DFT results

LiIn2AsTe2 (space group I-4m2) was studied in PBEsol, where its volume of the unit cell (12 atoms) equals 368.3 Å³ and its volume per atom equals 30.69 Å³.